First-principles data

orthorhombic Si2Se in Cmcm, orthorhombic
functional: r2SCAN+rVV10
layer spacing in the crystal: 9.72 Å
shortest contact between layers: 3.81 Å